At the r2SCAN level, V6Fe5Ru in Immm shows a net moment of 0.40 μB/atom.